Bi$_8$ZrAs$_7$S$_{24}$ (P1, no. 1) | r2SCAN+rVV10 | total magnetic moment: 0.00 μB per formula unit
Na$_2$PdO$_2$ (Immm, no. 71) | r²SCAN | total magnetic moment: 0.00 μB per formula unit
YNi$_4$Pd (F$\bar{4}$3m, no. 216) | r²SCAN | total magnetic moment: 1.9 μB per formula unit
Cs$_3$As$_2$Cl$_9$ (P$\bar{3}$m1, no. 164) | r2SCAN+rVV10 | total magnetic moment: 0.00 μB per formula unit
VNbSe$_4$ (P$\bar{6}$m2, no. 187) | rSCAN | total magnetic moment: 0.89 μB per formula unit
Sc$_4$AuC$_2$S (P$\bar{6}$m2, no. 187) | r²SCAN | total magnetic moment: 0.6 μB per formula unit
monoclinic lanthanum niobate | r2SCAN+rVV10 | total magnetic moment: 0.00 μB per formula unit
orthorhombic thallium fluoride (Pbcm, no. 57) | HSEsol | total magnetic moment: 0.00 μB per formula unit
Ag4CuBr5 (R3m) | r2SCAN+rVV10 | total magnetic moment: 0.00 μB per formula unit
Cr$_2$Ru$_2$Al$_3$B$_2$ (P4/mmm, no. 123) | PBE | total magnetic moment: 0.00 μB per formula unit
Y2Si3O9 (P63/mcm) | r2SCAN+rVV10 | total magnetic moment: 0.00 μB per formula unit
Zr9Ta3Pd32Al14 (R3m) | r²SCAN | total magnetic moment: 0.00 μB per formula unit